Computed values

- Rb2NiBr5 [I4mm]: r2SCAN meta-GGA average electron effective mass 2.10 m_e
- Ca2V2O7(100)/CdP2(010) junction: r²SCAN+rVV10 interfacial work of separation 0.453 J m-2, shortest nearest-neighbor distance across the interface 2.28 Å, interface dipole barrier -0.180 eV
- HfTiNi2Cu2Ga2 [P-4m2]: r2SCAN meta-GGA Fermi-level DOS projected onto Hf 5d orbitals (per eV per Hf atom) 0.61, Fermi-level DOS projected onto Ti 3d orbitals (per eV per Ti atom) 0.76, Fermi-level DOS projected onto Ni 3d orbitals (per eV per Ni atom) 0.40, Fermi-level DOS projected onto Cu 3d orbitals (per eV per Cu atom) 0.14, Fermi-level DOS projected onto Ga 4s orbitals (per eV per Ga atom) 0.011, Fermi-level DOS projected onto Ga 4p orbitals (per eV per Ga atom) 0.20
- CaF2(111)/As2Te3(100) junction: r²SCAN+rVV10 interfacial work of separation 0.17 J m-2, shortest nearest-neighbor distance across the interface 3.09 Å, interface dipole barrier -0.09 eV
- Ca2IrN [Cmcm]: DFT-LDA theoretical density 6.67 g/cm3, energy above the convex hull of competing phases 330 meV atom⁻¹, electronic DOS g(EF) 0.35 per eV per atom
- CaYCuTe3 [P21/m]: r²SCAN+rVV10 rms atomic displacement of calcium per Cartesian direction at 0 K 0.057 Å, rms atomic displacement of yttrium per Cartesian direction at 0 K 0.042 Å, rms atomic displacement of copper per Cartesian direction at 0 K 0.057 Å, rms atomic displacement of tellurium per Cartesian direction at 0 K 0.040 Å
- In(101)/Ag3Sn(100) junction: r²SCAN+rVV10 interfacial work of separation 1.33 J m-2, shortest nearest-neighbor distance across the interface 2.90 Å, contact potential difference Φ(film) − Φ(substrate) -0.575 eV
- GaGe8As [Imm2], temperature: 300: r2SCAN meta-GGA lattice thermal conductivity along the most conductive direction at room temperature (BTE, r2SCAN) 43.36 W m⁻¹ K⁻¹, average LTC at room temperature excluding isotope scattering, from r2SCAN Boltzmann transport calculations 43.07 W m⁻¹ K⁻¹, Γ_4ph/Γ_total of heat-carrying phonons at room temperature (r2SCAN, BTE) 7.7 %, mean free path above which phonons carry half of the heat at room temperature (Boltzmann transport, r²SCAN) 304.7 nm, κ_lat along the a axis at room temperature from the phonon Boltzmann equation in r2SCAN 43.36 W m⁻¹ K⁻¹, κ_lat,b (300 K, BTE, r2SCAN) 35.30 W m⁻¹ K⁻¹
- ordered Bi2Te0.5S2.5 [C2/m]: r²SCAN + spin-orbit coupling (remark: The undoped crystal's own electrons and holes change the coefficient by 10 μV/K or more up to 10¹⁸ per cm³ at 300 K, up to 10²⁰ at 600 K and up to 10²⁰ at 900 K, and the second set's often at heavier doping and lower temperature too. Those values, of which some even have their sign reversed, hang on the gap, and on giving electrons and holes the same relaxation time. r2SCAN usually makes a gap too narrow. HSE06 gives these bands a gap of 0.33 eV) ratio of electrical conductivity to relaxation time along the highest-conductivity axis at room temperature without doping 0.14 ×10¹⁸ per Ω m s, ratio of electrical conductivity to relaxation time along the highest-conductivity axis at 600 K without doping 2.7 ×10¹⁸ per Ω m s, ratio of electrical conductivity to relaxation time along the highest-conductivity axis at 900 K without doping 8.8 ×10¹⁸ per Ω m s, electrical conductivity divided by relaxation time (undoped, second-best conducting axis, 300 K) 0.069 ×10¹⁸ per Ω m s, electrical conductivity divided by relaxation time (undoped, second-best conducting axis, 600 K) 1.9 ×10¹⁸ per Ω m s, electrical conductivity divided by relaxation time (undoped, second-best conducting axis, 900 K) 7.0 ×10¹⁸ per Ω m s
- MgMn3Rh3P4 [P-6m2]: r2SCAN meta-GGA maximum local spin magnetic moment μ_spin within a sphere 3.26 μ_B
- Ca3Tl5 [Cmcm]: r2SCAN meta-GGA interband imaginary permittivity ε″ at 0.5 eV 116, interband imaginary permittivity ε″ at 0.75 eV 95, interband imaginary permittivity ε″ at 1 eV 69, interband imaginary permittivity ε″ at 1.25 eV 43, interband imaginary permittivity ε″ at 1.5 eV 26, interband imaginary permittivity ε″ at 2 eV 14
- maleevite (BaSi2B2O8): r2SCAN meta-GGA strongest infrared line wavenumber 928 cm-1, absolute infrared intensity of the most intense band 1925 km/mol, summed IR intensity ΣI_IR 11566 km/mol, highest LO frequency of the IR-active modes 1218 cm-1